DFT-r2SCAN gives Ba3Zn5Sc2O11 (F-43m) an energy spacing of the two uppermost valence bands of 0.00 eV. r²SCAN+rVV10 predicts that Y8Si3PTe4 (R-3m) has a DOS at the Fermi level (SOC included) of 0.18 per eV per atom. r²SCAN+rVV10 predicts that In3S4 (P-43m) has an E_form of -0.60 eV per atom. DFT-HSE06 gives a Te(Cd)^0 center (next to 4 Se) in CdHgSeTe (P3m1) (32-atom cell) a calculated E_LUMO − E_HOMO of 0.097 eV, a total magnetic moment per cell of 0.000 μ_B and a maximum site-projected spin moment of 0.000 μ_B. DFT-r2SCAN predicts that Rh2IrPd (R-3m) has an interband imaginary permittivity ε″ at 0.5 eV of 214, an interband imaginary permittivity ε″ at 0.75 eV of 153, an interband imaginary permittivity ε″ at 1 eV of 75, an interband imaginary permittivity ε″ at 1.25 eV of 49, an interband imaginary permittivity ε″ at 1.5 eV of 39 and an interband imaginary permittivity ε″ at 2 eV of 30. r²SCAN with the coupling to phonons gives Sc2Ni12P7 (P-6) a r2SCAN Sommerfeld coefficient of 35.03 mJ/(mol K²). DFT-r2SCAN predicts that MoRu3 (P6_3/mmc) has a Mo-projected mean phonon frequency of 168 cm-1 and a Ru-projected mean phonon frequency of 183 cm-1. DFT-r2SCAN predicts that CeB2C (R-3m) has an average QTAIM charge of Ce of 1.66 e, an average QTAIM charge of B of 0.35 e and an average QTAIM charge of C of -2.36 e. r²SCAN+rVV10 predicts that Fd-3m NdPt2(110) on P6/mmm Li3N(10-10) has a shortest interatomic distance across the interface of 2.15 Å and an interfacial dipole of 2.38 eV. r²SCAN+U+rVV10 gives MnMo2F12 (P-1) an electron DOS effective mass of 25 m₀, an effective DOS Nc (T = 300 K) of 3.2e+21 cm^-3, a spacing of the two lowest conduction bands in the spin channel of the CBM of 0.00 eV, a mh* of 48 m₀, an in-plane effective mass of holes of 33 m₀ and a density of states effective mass of holes of 16 m₀. r²SCAN+rVV10 predicts that Ag2P2O5F2 (C2/c) has a stiffness coefficient c44 of 5.8 GPa, a stiffness coefficient c55 of 16.3 GPa, a stiffness coefficient c66 of 11.0 GPa, a stiffness coefficient c15 of -2.7 GPa, a stiffness coefficient c25 of -3.9 GPa and a stiffness coefficient c35 of -4.9 GPa. DFT-r2SCAN predicts that HfTiWAl2Ga (P2/m) (2 + 2 superlattice) has a calculated Eg of 0.00 eV. r²SCAN+U+rVV10 predicts that (NH4)2FeF5·H2O (Pbcn) has an average QTAIM charge of N of -1.19 e, an average QTAIM charge of H of 0.55 e, an average QTAIM charge of Fe of 2.12 e, an average QTAIM charge of O of -1.31 e and an average QTAIM charge of F of -0.78 e. DFT-r2SCAN gives Ca2YNpO6 (R3) an effective valence band density of states (300 K) of 1.5e+21 cm^-3, a splitting between the top valence band and the next same-spin band of 0.47 eV and an energy separation between the spin-up and spin-down valence-band maxima of 1.95 eV. DFT-r2SCAN gives La3Mg2Al (P4/mmm) (remark: metallic, and in good metals electrons carry most of the heat) a B/G ratio of 1.72, a longitudinal sound velocity of 3.82 km s⁻¹, a shear wave velocity of 2.19 km s⁻¹, a mean sound velocity vm of 2.43 km s⁻¹, a Debye temperature of 232 K and a glass limit of κ_lat of 0.47 W/mK. r²SCAN+rVV10 shifted to the HSE06 gap gives Rb2CeCl6 (P-3m1) an E_onset (direct absorption, α = 1/μm) of 3.34 eV, a calculated onset energy in excess of the band gap Eg of 0.21 eV, an E_onset (direct absorption, α = 10/μm) of 3.40 eV, a direct absorption coefficient at 589 nm of 0.00 per μm and an ideal PCE at 0.5 μm absorber thickness (direct transitions only) of 2.0 %.